DFT results

When cesium potassium magnesium fluoride (Cs3K3MgF8) in R-3m, no. 166 is calculated with HSE06 hybrid DFT, the computed minimum direct energy gap is 6.59 eV and the computed E_g (with SOC) is 6.58 eV. We ran HSE06 hybrid DFT on strontium zinc chloride (SrZnCl4) in I4_1/a, no. 88 and found that its computed minimum direct energy gap is 5.98 eV.